Simulation summary

formula; space group; functional; remark; result
AuMn intermetallic; No. 221; PBEsol; not the ground state; net moment per formula unit 4.04 μB
Sr8Ni intermetallic; No. 187; r2SCAN; -; total spin moment per formula unit 0.00 μB
K2GeTe4; P21/c; r2SCAN; -; M_tot 0.00 μB per formula unit
KLaNb4O12; Pm; r2SCAN; -; total magnetic moment 0.00 μB per formula unit
magnesium mercury arsenide (Mg11HgAs8); No. 80; r²SCAN+rVV10; -; total magnetic moment per formula unit 0.00 μB
Y3AuAl3 intermetallic; No. 12; PBEsol; -; net moment 0.00 μB/formula unit
DyZrPd6 intermetallic; No. 123; r2SCAN; 4f moments left out; magnetic moment 0.00 μB/formula unit
LiAsSe2; Pc; r²SCAN+rVV10; -; magnetic moment 0.00 μB/formula unit